Simulation summary

At the r²SCANh level, xenotime ytterbium phosphate (remark: in its own antiferromagnetic order) shows a total magnetic moment of 0.00 μB/formula unit.

At the DFT-r2SCAN level, Sc₃ZrCo₂ (#26) shows a total magnetic moment of 0.00 μB/formula unit.

According to DFT-r2SCAN, U2PS (R-3m) has a total magnetic moment of 5.34 μB/formula unit.

At the vdW-DF3-opt2 level, LiNbO3-type zinc metatitanate shows a total magnetic moment of 0.00 μB/formula unit.

At the rVV10 level, manganese disulfide (#164) (remark: other calculations of this phase find no net moment) shows a total magnetic moment of 2.93 μB/formula unit.

According to WC, FePtPdNi (#47) has a total magnetic moment of 4.58 μB/formula unit.

At the DFT-r2SCAN level, Mn₃CuSi₄ (#146) shows a total magnetic moment of 4.12 μB/formula unit.

At the DFT-r2SCAN level, Gd2Co2In (Cmmm) shows a total magnetic moment of 12.62 μB/formula unit.

At the HSE06+D3 level, Cs₂WO₂F₄ (#8) shows a total magnetic moment of 0.00 μB/formula unit.

According to DFT-r2SCAN, ScRuPdAl (F-43m) has a total magnetic moment of 0.00 μB/formula unit.

At the r²SCAN+U level, Mn₅(AsO₄)₃Cl (#176) shows a total magnetic moment of 0.00 μB/formula unit.

According to RPBE, double perovskite Ba₂EuSbO₆ has a total magnetic moment of 6.0 μB/formula unit.